{"compound": "monoclinic Zn2HgCdS4", "space_group": "Pm, No. 6", "method": "WC", "unit-cell volume [Å³]": 175.4, "number of atoms in the cell": 8}
{"compound": "rhombohedral PdSrBaSi", "space_group": "R3m, No. 160", "method": "HSE06", "unit-cell volume (hexagonal axes) [Å³]": 430.4, "number of atoms in the cell": 12, "volume per atom [Å³]": 35.87}
{"compound": "cubic Ru3ZrC", "space_group": "Pm-3m, No. 221", "method": "r2SCAN", "unit cell volume [Å³]": 67.55, "number of atoms in the cell": 5}
{"compound": "rhombohedral Au3LiNaKP2", "space_group": "R3m, No. 160", "method": "PET-MAD-S 1.6+D3(BJ) (machine-learned potential)", "unit-cell volume (hexagonal axes, Z = 3) [Å³]": 521.6}
{"compound": "tetragonal Cu3Ge (copper germanide)", "space_group": "I4/mmm, No. 139", "method": "r2SCAN", "conventional cell volume [Å³]": 98.72, "number of formula units Z": 2}
{"compound": "tetragonal BiBaLi", "space_group": "P4/nmm, No. 129", "method": "HSE06", "unit cell volume (6 atoms) [Å³]": 195.2, "volume per atom [Å³]": 32.54}
{"compound": "BiScWO6", "space_group": "P-31c", "method": "r2SCAN", "unit cell volume [Å³]": 239.2, "number of formula units Z": 2}
{"compound": "trigonal In3Y9O2", "space_group": "P-3m1, No. 164", "method": "PBEsol", "unit cell volume [Å³]": 323.1, "number of atoms in the cell": 14}